Calculated properties

r2SCAN+rVV10 gives Cl<sub>4</sub>NaRh (C2/c) a volume of 23.3 Å³ per atom.

r2SCAN+rVV10 gives La8As3SeS4 (R-3m) a mean Bader basin volume (La) of 22.9 Å³, a mean Bader basin volume (As) of 34.0 Å³, a mean Bader basin volume (Se) of 32.6 Å³ and a mean Bader basin volume (S) of 29.2 Å³.